HSE predicts that PdV (space group Pmma) (+1.5% [100] uniaxial strain) has a lowest optical phonon at the zone centre (negative if imaginary) of -203.4 cm⁻¹.
r²SCAN gives Pd6Fe7 (space group Pbam) a states at the Fermi level of 0.45 per eV per atom.
r²SCAN gives GaHf4C2 (space group Cmcm) a mean Bader charge (Hf) of 1.55 e, a mean Bader charge (Ga) of -1.71 e and a mean Bader charge (C) of -2.24 e.
r2SCAN+U predicts that TaFe3Ra3Si2O14 (space group P321) has an effective density of valence states at 300 K of 1.9e+20 per cm³, a distance to the next valence band of its spin of 0.02 eV and a distance to the valence top of the other spin of 0.15 eV.
r2SCAN + spin-orbit coupling predicts that Co2MnW (space group Fm-3m) has an orbital moments (spins along a, W) of -0.053 μB, an orbital moments (spins along a, Mn) of 0.017 μB and an orbital moments (spins along a, Co) of 0.079 μB.
rVV10 gives C6H4S4 (space group P-1) (at 4.5 GPa) (remark: doubtful: the cell isn't fully relaxed) a mean electron mass of 2.08 m_e.
r²SCAN gives Rh4BaO8 (space group R-3m) a spin polarisation of current of 4 %.
r2SCAN+rVV10 predicts that Sn3MgO4 (space group P4mm) has a lattice constant a of 3.820 Å, a lattice constant c of 19.00 Å, a density of 5.322 g/cm³ and a mean distance to the nearest neighbour of 2.123 Å.
HSE12s predicts that a (110) film of Fe2CuAl3 (about 8 Å thick) has a calculated band gap of 0.00 eV.
r2SCAN+rVV10 gives I4/mmm ZrH2(101) on Fm-3m Al(110), fit 2 a work of separation of 1.97 J/m², a shortest distance across of 1.97 Å and a contact potential of -0.382 eV.
r2SCAN with HSE06 band edges predicts that the point defect Cl(O) in pyrochlore yttrium pyrogermanate (at (0.42, 0.12, 0.12), Wyckoff 48f, defect E_form minimized over allowed chemical potentials) has a formation energy with Fermi level at valence band top (charge +1) of -0.29 eV and a formation energy with Fermi level at valence band top (charge -1) of 9.95 eV.
r²SCAN gives a-ZrN (atomic ratio Zr:N = 65:35) (remark: a learned potential made the glass) a density of 6.418 g/cm³, a mean coordination of 10.245, a mean bond length of 2.850 Å and a formation energy of -1.109 eV/atom.